First-principles data

At the HSE06 with spin–orbit coupling level, electrons in SnSe2 in R-3m shows a Seebeck coefficient (1e+18 cm⁻³ doping, 600 K) of -548 μV K⁻¹, a Seebeck coefficient (1e+19 cm⁻³ doping, 600 K) of -351 μV K⁻¹, a Seebeck coefficient (1e+20 cm⁻³ doping, 600 K) of -167 μV K⁻¹ and a Seebeck coefficient (1e+21 cm⁻³ doping, 600 K) of -48 μV K⁻¹.

According to HSE06 with spin–orbit coupling, electron transport in OSnSrTe in Pnma, #62 has a Seebeck coefficient (1e+18 cm⁻³ doping, 600 K) of -673 μV K⁻¹, a Seebeck coefficient (1e+19 cm⁻³ doping, 600 K) of -475 μV K⁻¹, a Seebeck coefficient (1e+20 cm⁻³ doping, 600 K) of -280 μV K⁻¹ and a Seebeck coefficient (1e+21 cm⁻³ doping, 600 K) of -111 μV K⁻¹.

According to r2SCAN with spin–orbit coupling, electrons in Zn4InAs3 in R-3m (remark: The undoped crystal's own electrons and holes change the coefficient by 10 μV/K or more up to 10²¹ per cm³ at 300 K, up to 10²¹ at 600 K and up to 10²¹ at 900 K, and the second set's often at heavier doping and lower temperature too. Those values hang on the overlap, and on giving electrons and holes the same relaxation time. r2SCAN can close a real gap. HSE06 gives these bands no gap) has a Seebeck coefficient (1e+18 cm⁻³ doping, 600 K) of -12 μV K⁻¹, a Seebeck coefficient (1e+19 cm⁻³ doping, 600 K) of -12 μV K⁻¹, a Seebeck coefficient (1e+20 cm⁻³ doping, 600 K) of -13 μV K⁻¹ and a Seebeck coefficient (1e+21 cm⁻³ doping, 600 K) of -20 μV K⁻¹.

According to r2SCAN with spin–orbit coupling, p-type carriers in Ag<sub>3</sub>ClCrO<sub>4</sub> in P4/nmm, #129 (remark: The undoped crystal's own electrons and holes change the coefficient by 10 μV/K or more up to 10¹⁸ per cm³ at 900 K, and the second set's often at heavier doping and lower temperature too. Those values hang on the gap, and on giving electrons and holes the same relaxation time. r2SCAN usually makes a gap too narrow. HSE06 gives these bands a gap of 2.25 eV) has a Seebeck coefficient (1e+18 cm⁻³ doping, 600 K) of 741 μV K⁻¹, a Seebeck coefficient (1e+19 cm⁻³ doping, 600 K) of 543 μV K⁻¹, a Seebeck coefficient (1e+20 cm⁻³ doping, 600 K) of 344 μV K⁻¹ and a Seebeck coefficient (1e+21 cm⁻³ doping, 600 K) of 145 μV K⁻¹.

At the r2SCAN with spin–orbit coupling level, electrons in BiSe2 in C2/m (remark: The undoped crystal's own electrons and holes change the coefficient by 10 μV/K or more up to 10¹⁹ per cm³ at 600 K and up to 10¹⁹ at 900 K, and the second set's often at heavier doping and lower temperature too. Those values hang on the gap, and on giving electrons and holes the same relaxation time. r2SCAN usually makes a gap too narrow. HSE06 gives these bands a gap of 0.45 eV) shows a Seebeck coefficient (1e+18 cm⁻³ doping, 600 K) of -136 μV K⁻¹, a Seebeck coefficient (1e+19 cm⁻³ doping, 600 K) of -216 μV K⁻¹ and a Seebeck coefficient (1e+20 cm⁻³ doping, 600 K) of -105 μV K⁻¹.

At the HSE06 with spin–orbit coupling level, electron transport in Mg<sub>2</sub>N<sub>8</sub>Si<sub>5</sub> in Cc, #9 shows a Seebeck coefficient (1e+18 cm⁻³ doping, 600 K) of -476 μV K⁻¹, a Seebeck coefficient (1e+19 cm⁻³ doping, 600 K) of -281 μV K⁻¹ and a Seebeck coefficient (1e+20 cm⁻³ doping, 600 K) of -112 μV K⁻¹.

At the r2SCAN with spin–orbit coupling level, electron transport in AgDyTe<sub>2</sub> in P-42<sub>1</sub>m, #113 (remark: The undoped crystal's own electrons and holes change the coefficient by 10 μV/K or more up to 10¹⁸ per cm³ at 900 K, and the second set's often at heavier doping and lower temperature too. Those values hang on the gap, and on giving electrons and holes the same relaxation time. r2SCAN usually makes a gap too narrow. In the DFT code and without spin-orbit coupling, HSE06 gives these bands a gap of 1.42 eV) shows a Seebeck coefficient (1e+18 cm⁻³ doping, 600 K) of -593 μV K⁻¹, a Seebeck coefficient (1e+19 cm⁻³ doping, 600 K) of -397 μV K⁻¹, a Seebeck coefficient (1e+20 cm⁻³ doping, 600 K) of -220 μV K⁻¹ and a Seebeck coefficient (1e+21 cm⁻³ doping, 600 K) of -94 μV K⁻¹.

According to r2SCAN with spin–orbit coupling, electron transport in S<sub>3</sub>SeSn<sub>2</sub> in Pm, #6 has a Seebeck coefficient (1e+18 cm⁻³ doping, 600 K) of -643 μV K⁻¹, a Seebeck coefficient (1e+19 cm⁻³ doping, 600 K) of -446 μV K⁻¹, a Seebeck coefficient (1e+20 cm⁻³ doping, 600 K) of -253 μV K⁻¹ and a Seebeck coefficient (1e+21 cm⁻³ doping, 600 K) of -91 μV K⁻¹.

According to r2SCAN with spin–orbit coupling, holes in Sn2P2Se6 in P21/c (remark: The undoped crystal's own electrons and holes change the coefficient by 10 μV/K or more up to 10¹⁸ per cm³ at 900 K, and the second set's often at heavier doping and lower temperature too. Those values hang on the gap, and on giving electrons and holes the same relaxation time. r2SCAN usually makes a gap too narrow. HSE06 gives these bands a gap of 1.67 eV) has a Seebeck coefficient (1e+18 cm⁻³ doping, 600 K) of 673 μV K⁻¹, a Seebeck coefficient (1e+19 cm⁻³ doping, 600 K) of 475 μV K⁻¹, a Seebeck coefficient (1e+20 cm⁻³ doping, 600 K) of 282 μV K⁻¹ and a Seebeck coefficient (1e+21 cm⁻³ doping, 600 K) of 114 μV K⁻¹.

According to r2SCAN with spin–orbit coupling, p-type carriers in O<sub>12</sub>UY<sub>6</sub> in R-3, #148 (remark: The holes are so heavy that they may hop rather than move in bands, which the calculation assumes) has a Seebeck coefficient (1e+18 cm⁻³ doping, 600 K) of 818 μV K⁻¹, a Seebeck coefficient (1e+19 cm⁻³ doping, 600 K) of 620 μV K⁻¹, a Seebeck coefficient (1e+20 cm⁻³ doping, 600 K) of 421 μV K⁻¹ and a Seebeck coefficient (1e+21 cm⁻³ doping, 600 K) of 223 μV K⁻¹.

At the HSE06 with spin–orbit coupling level, p-type carriers in Ca<sub>2</sub>SSe in P4/nmm, #129 shows a Seebeck coefficient (1e+18 cm⁻³ doping, 600 K) of 567 μV K⁻¹, a Seebeck coefficient (1e+19 cm⁻³ doping, 600 K) of 371 μV K⁻¹, a Seebeck coefficient (1e+20 cm⁻³ doping, 600 K) of 190 μV K⁻¹ and a Seebeck coefficient (1e+21 cm⁻³ doping, 600 K) of 62 μV K⁻¹.

According to r2SCAN with spin–orbit coupling, electron transport in Cd<sub>2</sub>SSe in P-4m2, #115 has a Seebeck coefficient (1e+18 cm⁻³ doping, 600 K) of -324 μV K⁻¹, a Seebeck coefficient (1e+19 cm⁻³ doping, 600 K) of -147 μV K⁻¹ and a Seebeck coefficient (1e+20 cm⁻³ doping, 600 K) of -47 μV K⁻¹.

According to HSE06 with spin–orbit coupling, electron transport in Ba<sub>5</sub>S<sub>4</sub>Te in C2/m, #12 has a Seebeck coefficient (1e+18 cm⁻³ doping, 600 K) of -589 μV K⁻¹, a Seebeck coefficient (1e+19 cm⁻³ doping, 600 K) of -391 μV K⁻¹, a Seebeck coefficient (1e+20 cm⁻³ doping, 600 K) of -202 μV K⁻¹ and a Seebeck coefficient (1e+21 cm⁻³ doping, 600 K) of -56 μV K⁻¹.

At the r2SCAN with spin–orbit coupling level, p-type carriers in Ba<sub>2</sub>GeS<sub>2</sub>Te<sub>2</sub> in P2<sub>1</sub>/m, #11 (remark: The undoped crystal's own electrons and holes change the coefficient by 10 μV/K or more up to 10¹⁸ per cm³ at 900 K, and the second set's often at heavier doping and lower temperature too. Those values hang on the gap, and on giving electrons and holes the same relaxation time. r2SCAN usually makes a gap too narrow. HSE06 gives these bands a gap of 1.49 eV) shows a Seebeck coefficient (1e+18 cm⁻³ doping, 600 K) of 536 μV K⁻¹, a Seebeck coefficient (1e+19 cm⁻³ doping, 600 K) of 340 μV K⁻¹, a Seebeck coefficient (1e+20 cm⁻³ doping, 600 K) of 162 μV K⁻¹ and a Seebeck coefficient (1e+21 cm⁻³ doping, 600 K) of 43 μV K⁻¹.

At the r2SCAN with spin–orbit coupling level, electrons in ScAlF6 in Fm-3m (remark: The electrons are so heavy that they may hop rather than move in bands, which the calculation assumes) shows a Seebeck coefficient (1e+18 cm⁻³ doping, 600 K) of -912 μV K⁻¹, a Seebeck coefficient (1e+19 cm⁻³ doping, 600 K) of -713 μV K⁻¹, a Seebeck coefficient (1e+20 cm⁻³ doping, 600 K) of -515 μV K⁻¹ and a Seebeck coefficient (1e+21 cm⁻³ doping, 600 K) of -316 μV K⁻¹.

At the HSE06 with spin–orbit coupling level, p-type carriers in La<sub>4</sub>N<sub>2</sub>S<sub>3</sub> in Pnnm, #58 shows a Seebeck coefficient (1e+18 cm⁻³ doping, 600 K) of 634 μV K⁻¹, a Seebeck coefficient (1e+19 cm⁻³ doping, 600 K) of 436 μV K⁻¹, a Seebeck coefficient (1e+20 cm⁻³ doping, 600 K) of 239 μV K⁻¹ and a Seebeck coefficient (1e+21 cm⁻³ doping, 600 K) of 77 μV K⁻¹.

According to r2SCAN with spin–orbit coupling, p-type carriers in Co<sub>2</sub>GaNb<sub>2</sub>Sb in I-42d, #122 (remark: The undoped crystal's own electrons and holes change the coefficient by 10 μV/K or more up to 10¹⁹ per cm³ at 900 K, and the second set's often at heavier doping and lower temperature too. Those values hang on the gap, and on giving electrons and holes the same relaxation time. HSE06 gives these bands a gap of 1.22 eV) has a Seebeck coefficient (1e+18 cm⁻³ doping, 600 K) of 676 μV K⁻¹, a Seebeck coefficient (1e+19 cm⁻³ doping, 600 K) of 480 μV K⁻¹, a Seebeck coefficient (1e+20 cm⁻³ doping, 600 K) of 297 μV K⁻¹ and a Seebeck coefficient (1e+21 cm⁻³ doping, 600 K) of 169 μV K⁻¹.